Crystal & Symmetry & Theory & Total spin moment [μB per formula unit] \\
\hline
BiFe(BO$_{3}$)$_{2}$ & R-3, no. 148 & r²SCAN+U & 0.00 \\
Pu$_{2}$H$_{2}$Br$_{3}$Cl & P3m1, no. 156 & r²SCAN+rVV10 & 0.00 \\